Calculated properties

Au3Yb (Pmmn), (0 0 1)-oriented surface, 10.4 Å thick film; MACE-MPA-0 (machine-learned potential); specific surface energy 0.9 J m⁻²
FeCo2 (P-3m1); r²SCAN; ρλ along the worst axis 7.18 ×10⁻¹⁶ Ω m²; transport spin polarization 61 %
RbOH·H2O (Cmc21); r²SCAN; effective electron mass in the c direction 0.44 m_0; electron effective mass along [100] 0.46 m_0; electron effective mass along the b axis 0.47 m_0
Ga2B2P3Sb (R3m); LDA; calculated band gap 0.6 eV
SnO (Pmn21); r2SCAN+rVV10; convex hull distance ΔE_hull 130 meV atom⁻¹; E_coh per atom 4.49 eV/atom; volumetric mass density 5.88 g/cm³; formation energy E_f calculated with spin–orbit coupling (SOC) -1.324 eV/atom [experiment: SnO (P4/nmm): cohesive energy = 837.1 kJ/mol (enthalpy of atomisation at 298.15 K), formation enthalpy = -68.4 kcal/mol (single crystal, 298 K); SnO (tetragonal, P4/nmm): density = 6.446 g/cm³ (273 K)]
PtNdSb (P63mc); r²SCAN; Im ε_inter at ħω = 3 eV 10; Im ε_inter at ħω = 5 eV 9.8
Mn2Ti Laves phase, double counting: fixed, bands: pbesol, kelvin: 600; PBEsol+DMFT at 600 K with a fixed double counting, paramagnetic; Eg (DMFT, paramagnetic) 0.0 eV; ratio of the DMFT effective mass to the band mass 1.45; DMFT Sommerfeld coefficient Cel/T per formula unit 13.4 mJ/(mol K²); DMFT long-time local moment along one axis in the paramagnetic state, maximum over sites 0.51 μ_B; largest instantaneous local magnetic moment along one axis from DMFT 2.06 μ_B
In2S2Te (R3m); LDA; lowest optical-branch frequency at the BZ center (negative for an imaginary mode) 47.18 cm-1
Ga2SeS (R3m), -1% strain applied along the [1-100] axis; SevenNet-l3i5+D3(BJ) (machine-learned potential); E_strained − E_unstrained 0.527 meV atom⁻¹; uniaxial stress (+ tensile, − compressive) -0.737 GPa
Ag(100) (Fm-3m)/SrTe(100) (Fm-3m); r2SCAN+rVV10; shortest nearest-neighbour distance across the interface 3.05 Å; dipole potential step across the interface 1.17 eV
Sn5SSe3Te (R3m); r²SCAN; calculated direct band gap 0.290 eV
NbCs3Te4 (Pnma), temperature: 300; r2SCAN+rVV10; lattice thermal conductivity along [001] at 300 K obtained by solving the BTE with r2SCAN force constants 0.18 W/mK